Crystal; Space group; Method; Effective hole mass parallel to the ab plane [mₑ]
12R-Rb2LiFeF6; R-3m; r²SCAN+U; 19